compound & symmetry & theory & remark & result \\
\hline
SnNbS$_{2}$ & #194 & PBE & - & unit cell volume (Z = 2) 171.4 Å³; volume per atom 21.42 Å³ \\
EuH$_{2}$B$_{2}$O$_{3}$ & #185 & r2SCAN & - & unit cell volume 144.0 Å³; number of formula units Z 2; volume per atom 9.000 Å³ \\
BaAl$_{2}$ & #227 & PW91 & - & unit cell volume 621.4 Å³; number of atoms in the cell 24 \\
Sn$_{2}$GeO$_{6}$ & #136 & r2SCAN & - & unit cell volume 200.0 Å³; number of atoms in the cell 18; volume per atom 11.11 Å³ \\
CaAl2Te4 & R-3m & r2SCAN+rVV10 & - & unit cell volume (hexagonal axes, 21 atoms) 685.4 Å³; volume per atom 32.64 Å³ \\
MnRuBr$_{6}$ & #12 & r2SCAN+rVV10 & - & unit cell volume (Z = 2) 434.8 Å³; volume per atom 27.17 Å³ \\
CaCu$_{2}$ & #74 & r2SCAN & - & unit cell volume (12 atoms) 218.3 Å³ \\
Pb6HgTe7 & I4/mmm & PBEsol & - & unit cell volume 912.4 Å³; number of formula units Z 2 \\
ordered W$_{0.75}$Mo$_{0.25}$ & #166 & PBE & - & unit cell volume (hexagonal axes, 12 atoms) 192.9 Å³ \\
Ti$_{3}$RuO$_{8}$ & #71 & r2SCAN & - & unit cell volume 252.0 Å³; number of atoms in the cell 24 \\
V$_{4}$SiS$_{8}$ & #216 & r2SCAN & doubtful & unit cell volume (Z = 4) 889.8 Å³ \\
AgGaClBr$_{3}$ & #1 & PET-OMat-S (machine-learned potential) & - & unit cell volume 215.7 Å³; number of atoms in the cell 6 \\